Calculated properties

According to DFT-PBEsol, RhAgP2O8 (#12) has a calculated band gap of 0.00 eV.

At the DFT-HSE06 level, GaVO3 (#11) shows a largest sphere-integrated V moment magnitude of 1.56 μ_B.

At the DFT-HSE06 level, a C_{Ta} center in a-Ta28.57O71.43 (site-averaged) (remark: this method failed its lab check; a learned potential made the glass) shows a (−/3−) defect level above the top of the valence band of 4.47 eV and a (−/3−) defect level below the bottom of the conduction band of 0.42 eV.

According to DFT-r2SCAN, SmPtSn (#189) has a g(E_F) of 0.29 per eV per atom.

At the DFT-r2SCAN level, Li15Ta16O48 (R3) shows a magnetic moment of 0.01 Bohr magnetons per atom.

At the r2SCAN+rVV10 level, amorphous Ge29Si21Te42Se8 (remark: a learned potential made the glass; this method failed its lab check; its conductivities tend to be low) shows a κ_AF at 600 K of 0.142 W m-1 K-1.

According to DFT-HSE06, FeNi4Ge3 (#123) (remark: doubtful) has a cell volume per atom of 12.4 Å3/atom.

According to DFT-r2SCAN, Cr2CSn (P63/mmc) (on the lattice of V2CSn) has a D(E) averaged from about 0.2 eV below to about 0.2 eV above E_F of 0.601 states/eV per atom, an electron spin polarization in an energy window around E_F of 51.67 % and a largest local spin magnetic moment μ_spin of 2.428 μ_B.

At the r2SCAN+rVV10 level, Bi2Sn3Te6 (R-3m) shows a bulk modulus of 36 GPa.

At the r2SCAN+rVV10 level, Sn4AsSeS2 (#10) shows a calculated band gap of 0.00 eV.

At the DFT-r2SCAN level, a neutral V_{Cu} center in hexagonal CuS (under copper-rich conditions, on the 2c site at fractional coordinates 1/3, 2/3, 0.25) shows a defect formation enthalpy ΔH_f of 0.78 eV.

At the DFT-r2SCAN level, BaMgAu2Ga2 (#164) shows an interband ε_2 at 3 eV of 14 and an interband ε_2 at 5 eV of 4.6.

At the r2SCAN+rVV10 level, Y6SbSe5 (#12) shows an elastic constant C44 of 66.6 GPa, an elastic constant C55 of 67.0 GPa, an elastic constant C66 of 43.2 GPa, an elastic constant C15 of -32.4 GPa, an elastic constant C25 of 32.6 GPa and an elastic constant C35 of 0.1 GPa.

At the DFT-r2SCAN level, wakefieldite-(Nd) (NdVO4) (600 K) shows a lattice heat conductivity of 4.5 W m-1 K-1, a lattice thermal conductivity κ_pure of isotopically pure material of 4.5 W m-1 K-1, a lattice thermal conductivity κ_L for 100 nm grains of 3.6 W m-1 K-1, a thermal diffusivity of the lattice of 1.7 mm²/s, a heat capacity at constant volume (C_v) of 2.60 MJ/(m³ K) and an anharmonic phonon linewidth as a percentage of phonon frequency (weighted by heat capacity) of 4.2.

According to r2SCAN+U, CdNiCl5 (C2/c) has an E above hull of 153 meV per atom and a theoretical density of 3.48 g/cm3.

At the DFT-r2SCAN level, HfTa2Ga (#63) shows an interband ε_2 at 3 eV of 13 and an interband ε_2 at 5 eV of 11.

At the PET-OMAD-S+D3(BJ) (machine-learned potential) level, CuAu-type CuGaTe2 shows a lowest zone-centre optic mode frequency (negative when imaginary) of 48.91 cm-1.

According to DFT-r2SCAN, Au2NbVS4 (P-6m2) has a ΔE_f of -0.89 eV per atom.

According to PBEsol+SOC, Li3Tl (Fm-3m) (+0.5% biaxial strain in the (111) plane) has a D(E) averaged from about 0.2 eV below to about 0.2 eV above E_F of 0.395 states/eV per atom and a Fermi-surface average of v_F of 7.880 10⁵ m/s.

According to DFT-r2SCAN, SrZnF4 (#36) has a calculated band gap of 5.14 eV.

At the DFT-HSE06 level, Cs2ThI5Cl (I4mm) shows a calculated direct band gap of 3.79 eV, a calculated band gap with SOC of 3.53 eV and a calculated lowest direct bandgap including spin-orbit interaction of 3.53 eV.

At the DFT-PBEsol level, WTiGe2 (#187) shows a lowest zone-centre optic mode frequency (negative when imaginary) of 124.1 cm-1, an ab-plane electron-phonon resistivity at 300 K of 13.52 μΩ·cm, a 300 K lattice-scattering resistivity along c of 26.92 μΩ·cm, an electron-phonon coupling constant λ of 0.330 and an electron mean free path (EMFP) at 300 K of 8.570 nm.

At the r2SCAN+rVV10 level, Ta2TeSe8 (I422) shows a density of states at the Fermi level with spin-orbit coupling of 0.09 per eV per atom.

At the DD-RSH-CAM level, MnSiO3 (#148) shows a calculated band gap of 6.99 eV.

At the DFT-r2SCAN level, the (11-21) YbAuIn surface (#189) (outermost layer 2 Au, subsurface 2 Yb and, on the other side, outermost layer AuIn, subsurface Yb) shows an averaged surface energy E_surf of 0.87 J/m^2 and a mean surface stress (f_xx + f_yy)/2 (tension positive) of 0.8 N/m.

At the r2SCAN+rVV10 level, (UO2)2(C2O4)(OH)2·2H2O (P-1) shows a 6d-projected electron count per U site in the occupied bands of 1.7, a VBM-referenced center of mass of the occupied U 6d partial DOS of -3.35 eV, a 5f-projected electron count per U site in the occupied bands of 2.6, a VBM-referenced center of mass of the occupied U 5f partial DOS of -1.75 eV, a 1s-projected electron count per H site in the occupied bands of 0.3 and a VBM-referenced center of mass of the occupied H 1s partial DOS of -6.56 eV.

According to DFT-r2SCAN, La2YAg (#99) has a g(E_F) of 0.84 per eV per atom.

At the DFT-HSE06 level, Cd4Co (#87) (under biaxial strain of +2.25% in the (001) plane) shows a lowest zone-centre optic mode frequency (negative when imaginary) of 40.10 cm-1.

According to DFT-r2SCAN, ZnAl2SeS3 (#1) (600 K) has a median mean free path of heat carriers of 69 nm, a κ-weighted median phonon speed of 3.1 km/s and a median phonon lifetime (heat-carrying modes) of 20 ps.

According to DFT-r2SCAN, Fe5Si7 (I4mm) (-2% biaxial strain in the (001) plane) (remark: doubtful) has a cell volume per atom of 12.3 Å3/atom.

According to r2SCAN+rVV10, As2Se2Cl (P-1) has a 4s-projected electron count per As site in the occupied bands of 1.8, a VBM-referenced center of mass of the occupied As 4s partial DOS of -9.99 eV, a 4p-projected electron count per As site in the occupied bands of 2.8, a 4p-projected electron count per Se site in the occupied bands of 4.3, a VBM-referenced center of mass of the occupied Se 4p partial DOS of -2.30 eV and a 3p-projected electron count per Cl site in the occupied bands of 5.3.

At the DFT-r2SCAN level, K3Cd2SbO6 (#12) shows a d_NN(Sb–O) of 2.03 angstrom, a d_NN(Cd–O) of 2.35 angstrom and a d_NN(K–O) of 2.63 angstrom.